Computed values

r2SCAN predicts that GaAuO2 (P63/mmc, No. 194) has a me* (∥ ab) of 0.52 m0 and an electron effective mass along c of 0.28 m0.

r2SCAN+U predicts that FeGd2LiO6 (R-3, No. 148) has a me* (∥ ab) of 5.1 m0 and an electron effective mass along c of 3.3 m0.

r2SCAN+rVV10 predicts that C23H28NO3P (P1, No. 1) has an electron effective mass at 2° from the a axis of 3.5 m0 and an effective mass mn* for electrons 10° away from [011] of 34 m0.

r2SCAN+rVV10 predicts that Tl3PrY2Se6 (C2/m) has an electron effective mass along the a axis of 0.52 m0, an electron m* (∥ b) of 0.61 m0 and an electron effective mass perpendicular to the ab plane of 5.5 m0.

r2SCAN+rVV10 gives SnTlKSe2 (C2/m, No. 12) an electron m* (∥ b) of 0.27 m0, an effective mass of electrons at an angle of 8° to the crystallographic c axis of 0.31 m0 and a CB effective mass me* at 8° from the a* direction of 1.9 m0.

r2SCAN+rVV10 gives C4H14Cl2N2O6Zn (C2/c, No. 15) an electron m* (∥ b) of 1.5 m0, an effective mass of electrons at an angle of 10° to the crystallographic c axis of 3.8 m0 and a CB effective mass me* at 10° from the a* direction of 16 m0.

r2SCAN+rVV10 gives C3H5N7O7 (Pc, No. 7) a CB effective mass me* at 10° from the a* direction of 7.3 m0 and an effective mass of electrons at an angle of 10° to the crystallographic c axis of 29 m0.

r2SCAN+rVV10 predicts that PbS (Pnma, No. 62) has an electron m* (∥ b) of 0.21 m0, an electron effective mass along c of 0.21 m0 and an electron effective mass along the a axis of 0.45 m0. When PbS (Fm-3m) is measured, the electron mass is 0.16 m_e (300 K, n-type, 1-17e17 cm-3, apparent Faraday mass assuming spherical energy surfaces, Faraday rotation) and the electron mass is 0.1 m_e.